C-type aluminium metaphosphate [Cc, monoclinic]
functional: r2SCAN
optical dielectric constant: 2.54
frequency of the lowest-lying optic mode at the zone centre: 62 1/cm
highest phonon frequency at Γ with the non-analytical term correction: 1358 1/cm
average polar-mode frequency ⟨ω⟩: 468 1/cm

Cd3SeS2 [Fdd2, orthorhombic]
functional: r2SCAN and r2SCAN+rVV10
optical dielectric constant: 5.83
lattice contribution to the permittivity ε_latt: 3.44
refractive index n: 2.41
birefringence: 0.003
reflectivity below the band gap: 0.172
αe: 23.1 Å³ per formula unit